DFT results

Crystal & Symmetry & Theory & Permittivity at 633 nm (ε1) & Permittivity at 633 nm (ε2) \\
\hline
ordered Sc$_3$GeTe$_{1.5}$S$_{0.5}$ & C2/m, monoclinic & r2SCAN meta-GGA & 4.4 & 13 \\
FePd$_2$Au & P4/mmm, tetragonal & r2SCAN meta-GGA & -12 & 31 \\
A-site-ordered perovskite NaCu$_3$V$_4$O$_{12}$ & - & r2SCAN meta-GGA & 4.8 & 8.0 \\
Sc$_4$PdAgGa$_2$ & R$\bar{3}$m, rhombohedral & r2SCAN meta-GGA & 2.7 & 12 \\
Nb3B2As & P63/mmc & r2SCAN meta-GGA & 8.9 & 20 \\
Ba$_4$Pd$_3$Zn & Pmm2, orthorhombic & r2SCAN meta-GGA & -0.27 & 11 \\
CH$_3$NH$_3$InI$_3$ & Pm, monoclinic & r2SCAN+rVV10 & 3.7 & 0.83 \\
NiPt$_2$Se$_6$ & C2/m, monoclinic & r2SCAN+rVV10 & 9.2 & 18 \\
PtAl$_4$B & I4$_1$/amd, tetragonal & r2SCAN meta-GGA & 8.7 & 10 \\
La$_4$Ir$_2$Se & R$\bar{3}$m, rhombohedral & r2SCAN+rVV10 & 0.25 & 5.9 \\
Y2Rh3Ge & R-3m & r2SCAN meta-GGA & -1.3 & 25 \\
Fe2Si3 & P-3m1 & r2SCAN meta-GGA & 1.3 & 11 \\
Ca$_3$Pd$_4$Si$_2$ & C2/m, monoclinic & r2SCAN meta-GGA & -2.8 & 11 \\
RhPd4Pt4 & I4/mmm & r2SCAN meta-GGA & -22 & 22 \\
PtAu$_2$Zn & P4mm, tetragonal & r2SCAN meta-GGA & -12 & 11 \\
Y$_2$MgCu$_3$Ga$_4$ & P$\bar{4}$m2, tetragonal & r2SCAN meta-GGA & -3.2 & 15 \\
BaLaNi$_2$As$_2$ & P$\bar{3}$m1, trigonal & r2SCAN meta-GGA & 2.1 & 9.8 \\
La$_5$Rh$_2$Ga$_5$ & C2/m, monoclinic & r2SCAN meta-GGA & -3.1 & 17 \\
Mg$_2$Hf$_3$Zn$_2$ & Cmmm, orthorhombic & r2SCAN meta-GGA & -8.3 & 27 \\
WNi$_4$Pd & F$\bar{4}$3m, cubic & r2SCAN meta-GGA & -0.55 & 37 \\
La$_2$Pd$_2$Pt$_4$Si & I4/mmm, tetragonal & r2SCAN meta-GGA & -2.2 & 18 \\
Ti$_4$CoCu & P4/mmm, tetragonal & r2SCAN meta-GGA & 1.1 & 29 \\
Ag$_3$Te$_2$ & P$\bar{4}$2$_1$m, tetragonal & r2SCAN+rVV10 & 3.8 & 3.3 \\
Ba$_2$Pt$_6$GeAs & R$\bar{3}$m, rhombohedral & r2SCAN meta-GGA & 3.6 & 17 \\
hexagonal Au2 Ca1 Ga2 Zr1 & P-6m2 & r2SCAN meta-GGA & 6.9 & 19 \\
Ca$_2$Au$_6$Ge$_3$ & P$\bar{6}$2m, hexagonal & r2SCAN meta-GGA & -6.2 & 20 \\